Simulation summary

MACE-MPA-0 (machine-learned potential) gives TaS2 (Pnnm) a cell volume V of 120.0 Å³ and a number of formula units Z of 2. r²SCAN predicts that KCaF3 (Cmcm) has a cell volume V of 324.0 Å³ and a number of atoms in the cell of 20. GGA-PBE predicts that AlGa2AuP4 (Pm) has a cell volume V (8 atoms) of 168.5 Å³. rVV10 predicts that Na3Ca3AsSb2 (P-62m) has a cell volume V of 249.5 Å³ and a number of formula units Z of 1. PET-MAD-S 1.6 (machine-learned potential) gives Al2Au2Mg2Sr (R-3m) a cell volume V (hexagonal axes) of 465.4 Å³ and a number of atoms in the cell of 21. GGA-PBE predicts that SnO2 (Cc) has a cell volume V of 558.3 Å³ and a number of atoms in the cell of 24. DFT-LDA gives GaInPAs (P3m1) a cell volume V of 94.16 Å³ and a number of atoms in the cell of 4. HSE predicts that ZrCaO3 (R3c) has a cell volume V (hexagonal axes) of 395.7 Å³ and a number of atoms in the cell of 30. PET-OMAD-S (machine-learned potential) predicts that AlZr3S (Cmcm) (remark: doubtful: it relaxed to a cell whose proportions differ from the given one's by over 8%) has a cell volume V of 391.8 Å³, a number of formula units Z of 4 and a volume per atom of 19.59 Å³. r2SCAN+rVV10 gives α-InCuSe2 a cell volume V (16 atoms) of 387.4 Å³. r²SCAN gives Rb2H2S (C2/c) a cell volume V (Z = 4) of 471.0 Å³. MACE-MPA-0 (machine-learned potential) predicts that Hg3MgSeTe3 (P4/mmm) has a cell volume V (8 atoms) of 223.8 Å³ and a volume per atom of 27.97 Å³. r²SCAN gives dhcp Al (P63/mmc) a cell volume V (4 atoms) of 63.67 Å³. r²SCAN gives Y3Fe2Ga3O12 (Ia-3d) a cell volume V (Z = 8) of 1877 Å³. r²SCAN gives VTi2Si3 (Amm2) a cell volume V of 166.2 Å³ and a number of formula units Z of 2. HSE gives ZnNa2SiTe4 (I-4) a cell volume V (Z = 2) of 530.6 Å³. SevenNet-l3i5 (machine-learned potential) gives TiPbO3 (R3m) a cell volume V (hexagonal axes) of 194.9 Å³ and a number of formula units Z of 3. GGA-PBEsol predicts that Ga2CuNi3Hf2 (P3m1) has a cell volume V (Z = 1) of 113.8 Å³. HSE06+D3 predicts that SiAsS (Pnna) has a cell volume V (24 atoms) of 530.2 Å³. SOGGA predicts that W3V2Nb3 (Immm) has a cell volume V of 249.4 Å³, a number of formula units Z of 2 and a volume per atom of 15.59 Å³. vdW-DF3-opt2 predicts that LaN (P4/nmm) has a cell volume V (4 atoms) of 73.40 Å³. r2SCAN+rVV10 predicts that Ce3Ru2B2N3 (I4/mmm) has a cell volume V (20 atoms) of 278.6 Å³. r2SCAN+rVV10 predicts that rhombohedral CsGeCl3 (R3m) has a cell volume V (hexagonal axes) of 461.7 Å³ and a number of atoms in the cell of 15. GGA-PBEsol gives D0a Ni3Mo a cell volume V of 91.44 Å³, a number of atoms in the cell of 8 and a volume per atom of 11.43 Å³.